BiAlTeO6 in P-31c, at 600 K
functional: DFT-r2SCAN
intragrain lattice thermal conductivity along a for a grain size of 100 nm: 3.1 W m⁻¹ K⁻¹
intragranular κ_lat along the b axis (grain size 100 nm): 3.1 W m⁻¹ K⁻¹
c-axis κph within one 100 nm crystallite: 2.2 W m⁻¹ K⁻¹

SrNiTeO6 in P312, for T = 600 K
functional: r2SCAN+U
intragrain lattice thermal conductivity along a for a grain size of 100 nm: 4.8 W m⁻¹ K⁻¹
intragranular κ_lat along the b axis (grain size 100 nm): 4.8 W m⁻¹ K⁻¹
c-axis κph within one 100 nm crystallite: 2.2 W m⁻¹ K⁻¹